1. RbKTe2 (P-62m): r²SCAN+rVV10 volume of the unit cell 532.3 Å³, number of atoms in the cell 12
2. Y2AgIn (P4/mmm): DFT (r2SCAN) volume of the unit cell 101.7 Å³, number of atoms in the cell 4
3. Ta3MnS6 (P6_3/mcm): DFT (LDA) volume of the unit cell (Z = 2) 311.2 Å³
4. Ag5InAsO6 (P312): SevenNet-0 (machine-learned potential) volume of the unit cell (Z = 1) 181.0 Å³
5. CoW (Pm-3m): DFT (LDA) (remark: not the ground state; doubtful) volume of the unit cell (Z = 1) 25.24 Å³
6. Cs2IF (P4/nmm): r²SCAN+rVV10 volume of the unit cell 324.4 Å³, number of formula units Z 2, volume per atom 40.55 Å³
7. Ba3ZnMn2O6 (C2): DFT (r2SCAN) volume of the unit cell 408.0 Å³, number of atoms in the cell 24, volume per atom 17.00 Å³
8. YAl3O6 (C2/c): DFT (r2SCAN) volume of the unit cell (40 atoms) 426.4 Å³, volume per atom 10.66 Å³
9. Pd3NiZn2 (Cmmm): PET-OMat-S (machine-learned potential) volume of the unit cell (24 atoms) 334.9 Å³
10. Mg3SiGe2N6 (C2/m): DFT-PBEsol volume of the unit cell (24 atoms) 218.9 Å³
11. rock-salt gadolinium mononitride: PBE+D3 volume of the unit cell (8 atoms) 120.4 Å³
12. LuMg2Zn4 (I4/mmm): DFT-PBE volume of the unit cell (Z = 2) 257.2 Å³
13. Ag4Pt (R-3m): BEEF-vdW volume of the unit cell (hexagonal axes, Z = 3) 266.3 Å³
14. MgBi2F12 (P-1): rVV10 volume of the unit cell (15 atoms) 209.1 Å³
15. WMoS2Te2 (Pm): DFT (LDA) volume of the unit cell 121.9 Å³, number of formula units Z 1
16. SnMgO2 (P4mm): optB88-vdW volume of the unit cell 71.64 Å³, number of atoms in the cell 4